Simulation summary

[vdW-DF-cx] B20 FeGe [P213]: net moment = 1.03 μB per formula unit
[r2SCAN+rVV10] monoclinic Se1 Te1 W1 [No. 8]: net moment = 0.00 μB per formula unit
[hybrid DFT (HSE06)] monoclinic O7 P2 Sn1 [No. 14]: net moment = 0.00 μB per formula unit
[DFT (LDA)] rhombohedral Co1 Ge4 La4 Mn7 [No. 160] (remark: another spin order may be lower): net moment = 2.76 μB per formula unit
[r2SCAN+rVV10] monoclinic Cs2 Li2 Pa1 Se4 [No. 12]: net moment = 0.00 μB per formula unit
[DFT-PBEsol] cubic Rh1 Te1 [No. 221]: net moment = 0.00 μB per formula unit
[DFT-PBEsol] monoclinic Pt2 S6 Se1 Te1 V2 [No. 8] (remark: another spin order may be lower): net moment = 2.10 μB per formula unit
[DFT-PBE] cubic Ge2 Pt1 [No. 205]: net moment = 0.00 μB per formula unit
[DFT-PBE] tetragonal Co4 P8 Si1 [No. 88]: net moment = 0.00 μB per formula unit
[DFT (r2SCAN)] tetragonal In5 Ru1 U1 [No. 123] (remark: not the ground state): net moment = 2.83 μB per formula unit
[r2SCAN+rVV10] tetragonal Cd2 Hg2 Mg1 Te5 [No. 119]: net moment = 0.00 μB per formula unit
[r2SCAN+rVV10] hexagonal Au1 Se1 Tl1 [No. 194]: net moment = 0.00 μB per formula unit
[DFT (r2SCAN)] Sc16Ni3Pd5 [R3m]: net moment = 0.00 μB per formula unit
[r2SCAN+U] triclinic B2 Li3 Ni1 O6 [No. 2]: net moment = 0.00 μB per formula unit
[DFT (r2SCAN)] monoclinic N2 Nb1 Ta1 [No. 6]: net moment = 0.00 μB per formula unit
[DFT (r2SCAN)] cubic Co4 Fe1 Ti1 [No. 216]: net moment = 8.54 μB per formula unit
[r2SCAN+rVV10] tetragonal Mo1 Pt1 Te1 [No. 129]: net moment = 0.00 μB per formula unit
[r2SCAN+rVV10] rock-salt HgTe: net moment = 0.00 μB per formula unit
[r2SCAN+rVV10] tetragonal Bi1 Ca1 Na1 [No. 129]: net moment = 0.00 μB per formula unit
[DFT (r2SCAN)] monoclinic Mn1 O3 Rb3 [No. 12]: net moment = 0.00 μB per formula unit
[r2SCAN+rVV10] orthorhombic As1 Au1 K2 [No. 67]: net moment = 0.00 μB per formula unit
[DFT-PBEsol] orthorhombic Ga1 La1 Ni1 [No. 62]: net moment = 0.00 μB per formula unit
[DFT (r2SCAN)] monoclinic Ga1 Se2 Sn3 Te2 Zr4 [No. 6]: net moment = 0.00 μB per formula unit
[r2SCAN+U] monoclinic Am2 Mg1 O6 V1 [No. 12]: net moment = 13.0 μB per formula unit